r²SCAN+rVV10 shifted to the HSE06 gap run on ordered RbTe0.5S0.5 (Pnma, no. 62) finished: a-axis refractive index at 589 nm = 2.69, refractive index along the b axis at 589 nm = 1.99, refractive index for 589 nm light polarised parallel to the c-axis = 2.29
r²SCAN+U run on Co2Ag2GeO6 (C2/m, no. 12) finished: DOS effective mass md* of the conduction band = 0.42 m_e, electron effective density of states (Nc) at room temperature = 6.9e+18 cm⁻³, ΔE to next CB = 1.10 eV, hole eff. mass = 2.3 m_e, mdh* = 7.0 m_e, effective density of states in the valence band at room temperature = 4.6e+20 cm⁻³
PBEsol run on SnGe9 (Imm2) finished: density of states N(E) averaged over approximately EF ± 0.4 eV = 0.057 states/eV per atom, VRH shear modulus G = 42.82 GPa, Young's modulus (Voigt–Reuss–Hill average) = 104.9 GPa, ν_VRH = 0.225, empirical-model Hv = 6.466 GPa, polycrystalline longitudinal sound velocity = 4.744 km s⁻¹
r2SCAN run on β-ZnPrPO (R-3m, no. 166) finished: V/N = 18.1 A^3/atom
r2SCAN run on CaCuO2 (P4/mmm) finished: length of lattice vector a = 3.843 angstrom, cell length c = 3.172 angstrom, density = 4.808 g cm⁻³, avg. NN distance rNN = 2.064 angstrom, average distance d_avg from Cu to the 4 nearest atoms = 1.921 angstrom; vs experiment: a = 3.85, c = 3.16 Å (tetragonal)
r²SCAN and r²SCAN+rVV10 run on SbSe2 (C2/m, no. 12) finished: static relative permittivity = 122.0
LDA run on CrRbSe2 (R-3m, no. 166) finished: highest spin magnetic moment among all atomic sites = 2.976 μ_B
SevenNet-0 (machine-learned potential) run on Ru4FeZr (F-43m, no. 216) (remark: without LO-TO splitting) finished: top zone-centre optical mode = 397 cm^-1
r²SCAN+U+rVV10 shifted to the HSE06 gap run on TlMnSbI6 (P312) finished: ordinary refractive index at 589 nm = 2.78, refractive index for 589 nm light polarised parallel to the c-axis = 2.71
r2SCAN run on InLa2LiS5 (Cmc21, no. 36) finished: electron occupation of the 5d subshell per lanthanum atom = 1.7, electron occupation of the 4f subshell per lanthanum atom = 0.2, barycentre of the filled part of the La 4f band referenced to the valence band edge Ev = -1.44 eV, electron occupation of the 5s subshell per indium atom = 0.9, barycentre of the filled part of the In 5s band referenced to the valence band edge Ev = -6.45 eV, electron occupation of the 5p subshell per indium atom = 1.6
r2SCAN run on Mo4Nb3 (I4/mmm, no. 139) (remark: metallic, and in good metals electrons carry most of the heat) finished: Pugh's ratio B/G = 2.66, compressional wave velocity = 6.05 km s⁻¹, shear sound velocity = 3.03 km s⁻¹, Debye sound velocity vD = 3.40 km s⁻¹, characteristic Debye temperature Θ = 397 K, minimum phonon thermal conductivity = 1.0 W/mK
r²SCAN+U run on VCoO4 (Cmcm, no. 63), T = 600 K finished: lattice thermal conductivity along the a axis within a single 100 nm grain = 9.7 W/mK, grain-interior phonon thermal conductivity parallel to b at 100 nm grain size = 9.7 W/mK, intragranular κ_lat along the c axis (grain size 100 nm) = 12 W/mK